DFT results

GFN1-xTB (tight binding) run on tetragonal Pb3 Se4 Sn1 (space group No. 123) finished: lowest zone-center optical phonon frequency (negative if imaginary) = 26.69 1/cm
PET-MAD-S 1.6 (machine-learned potential) run on tetragonal Na2 Pb1 Se4 Si1 (space group No. 121) finished: lowest zone-center optical phonon frequency (negative if imaginary) = 27.29 1/cm
GGA-PBEsol run on rhombohedral Pb3 Se3 Sn1 Te1 (space group No. 160), -3% (0001) biaxial strain, out-of-plane dimension fixed finished: lowest zone-center optical phonon frequency (negative if imaginary) = 45.02 1/cm
r²SCAN run on monoclinic Sb1 Sc4 Te4 (space group No. 12), -3% [001] uniaxial strain, lateral dimensions fixed finished: lowest zone-center optical phonon frequency (negative if imaginary) = 66.56 1/cm
GGA-PBEsol run on rhombohedral ordered In₀.₂₅Ga₀.₇₅P₀.₅Sb₀.₅ (space group No. 160), applied [112̄0]–[11̄00] shear of +4.5% finished: lowest zone-center optical phonon frequency (negative if imaginary) = 27.68 1/cm
PET-OMAD-S (machine-learned potential) run on monoclinic Ag3 Cd1 Pt6 (space group No. 6), (010) biaxial strain, ε = +0.75% finished: lowest zone-center optical phonon frequency (negative if imaginary) = 32.63 1/cm
MACE-MPA-0 (machine-learned potential) run on CuAgAl2S2Se2 (space group P1) finished: lowest zone-center optical phonon frequency (negative if imaginary) = 43.58 1/cm
SevenNet-l3i5 (machine-learned potential) run on orthorhombic Co2 Ge2 La1 Si4 Y1 (space group No. 38) finished: lowest zone-center optical phonon frequency (negative if imaginary) = 71.95 1/cm
GGA-PBEsol run on orthorhombic-I HfO₂ finished: lowest zone-center optical phonon frequency (negative if imaginary) = 80.09 1/cm, relative permittivity ε_r (electronic contribution, averaged over directions) = 5.163, orientationally averaged refractive index in the long-wavelength limit = 2.272 [measured: HfO2 (phase not stated): electronic permittivity = 4 (refractive index squared), refractive index = 1.95 (infrared)]
PET-OMat-S (machine-learned potential) run on tetragonal Ag2 Ca1 Mg2 (space group No. 139), (100) biaxial strain, ε = +2% finished: lowest zone-center optical phonon frequency (negative if imaginary) = 74.56 1/cm
GGA-PBEsol run on trigonal C2 In2 Mo1 Zr3 (space group No. 156) finished: lowest zone-center optical phonon frequency (negative if imaginary) = 64.84 1/cm, phonon resistivity ρ_ph perpendicular to c at room temperature = 22.98 μΩ-cm, phonon-limited resistivity along the c axis at room temperature = 88.57 μΩ-cm, electron MFP at room temperature = 15.07 nm
HISS run on Ti2Co (space group I4/mmm) finished: lowest zone-center optical phonon frequency (negative if imaginary) = 238.1 1/cm
r²SCAN run on tetragonal La1 Nb1 O4 (space group No. 88), (001) biaxial strain, ε = +1.6% finished: lowest zone-center optical phonon frequency (negative if imaginary) = 98.49 1/cm, relative permittivity ε_r (electronic contribution, averaged over directions) = 4.307, orientationally averaged refractive index in the long-wavelength limit = 2.075, double refraction (n_e − n_o) = -0.057 [measured: unstrained La1 Nb1 O4 (C2/c): refractive index = 2.2 (at 589 nm, greatest principal value)]
GGA-PBEsol run on tetragonal N2 Zn1 Zr1 (space group No. 122) finished: lowest zone-center optical phonon frequency (negative if imaginary) = 143.2 1/cm, lattice thermal conductivity (κ_xx + κ_yy + κ_zz)/3 at room temperature = 18.73 W/m·K, in-plane (⊥ c) lattice thermal conductivity at room temperature = 18.26 W/m·K, lattice thermal conductivity in the c direction at room temperature = 19.66 W/m·K, average lattice thermal conductivity of the isotopically pure crystal at room temperature = 19.80 W/m·K
MACE-MPA-0 (machine-learned potential) run on rhombohedral ordered Sc₀.₄In₀.₄Ga₀.₂N (space group No. 166) finished: lowest zone-center optical phonon frequency (negative if imaginary) = 65.05 1/cm
r²SCAN run on tetragonal B1 Cu2 In1 S4 (space group No. 82) finished: lowest zone-center optical phonon frequency (negative if imaginary) = 76.00 1/cm, lattice thermal conductivity (κ_xx + κ_yy + κ_zz)/3 at room temperature = 4.337 W/m·K, in-plane (⊥ c) lattice thermal conductivity at room temperature = 4.245 W/m·K, lattice thermal conductivity in the c direction at room temperature = 4.521 W/m·K, average lattice thermal conductivity of the isotopically pure crystal at room temperature = 4.377 W/m·K
SevenNet-0 (machine-learned potential) run on cubic In1 Nd1 Ni4 (space group No. 216) finished: lowest zone-center optical phonon frequency (negative if imaginary) = 93.96 1/cm
r²SCAN run on AlAs (space group Pa-3) finished: lowest zone-center optical phonon frequency (negative if imaginary) = 93.05 1/cm
rev-vdW-DF2 run on monoclinic ordered Sb₂Se₂Te₀.₅S₀.₅ (space group No. 10) finished: lowest zone-center optical phonon frequency (negative if imaginary) = 23.59 1/cm
GGA-PBEsol run on rhombohedral La1 Na1 S2 (space group No. 166) finished: lowest zone-center optical phonon frequency (negative if imaginary) = 112.7 1/cm, relative permittivity ε_r (electronic contribution, averaged over directions) = 5.351, orientationally averaged refractive index in the long-wavelength limit = 2.313, double refraction (n_e − n_o) = -0.294
GGA-PBEsol run on tetragonal ordered MnIn₀.₅Al₀.₅ (space group No. 123) finished: lowest zone-center optical phonon frequency (negative if imaginary) = 123.1 1/cm
HSE run on tetragonal Al1 In1 Ti1 Y1 (space group No. 99) (remark: not the ground state) finished: lowest zone-center optical phonon frequency (negative if imaginary) = 116.7 1/cm
spline MEAM (force field) run on omega-phase Ti, +2.4% [11̄00] uniaxial strain, lateral dimensions fixed finished: lowest zone-center optical phonon frequency (negative if imaginary) = 120.7 1/cm
PBEsol+D3 run on inverse perovskite Sr₃SnO finished: lowest zone-center optical phonon frequency (negative if imaginary) = 88.38 1/cm
optB88-vdW run on trigonal Mo1 Re1 S3 Te1 (space group No. 156), external pressure of 6 GPa finished: lowest zone-center optical phonon frequency (negative if imaginary) = 37.79 1/cm
r²SCAN run on orthorhombic ordered In₀.₂Al₀.₈P (space group No. 44), applied [100]–[001] shear of +6.75% finished: lowest zone-center optical phonon frequency (negative if imaginary) = 77.15 1/cm, relative permittivity ε_r (electronic contribution, averaged over directions) = 7.803, orientationally averaged refractive index in the long-wavelength limit = 2.793
vdW-DF2 run on MgHg4Se4Te (space group I-4m2) finished: lowest zone-center optical phonon frequency (negative if imaginary) = 10.65 1/cm
MACE-MPA-0 (machine-learned potential) run on Hf5Cu (space group P4/mmm) finished: lowest zone-center optical phonon frequency (negative if imaginary) = 52.62 1/cm
GGA-PBEsol run on monoclinic Lu1 O4 Sb1 (space group No. 13), in the unit cell of LuBiO₄ finished: lowest zone-center optical phonon frequency (negative if imaginary) = 38.05 1/cm
r²SCAN+D3(BJ) run on trigonal Pt3 S2 Se4 (space group No. 164) finished: lowest zone-center optical phonon frequency (negative if imaginary) = 25.23 1/cm
HSE run on FeAuF6 (space group R-3) finished: lowest zone-center optical phonon frequency (negative if imaginary) = 86.79 1/cm
GGA-PBEsol run on Zr3TaSi4 (space group Pm) finished: lowest zone-center optical phonon frequency (negative if imaginary) = 122.5 1/cm, e-ph coupling constant = 0.356, electron MFP at room temperature = 6.947 nm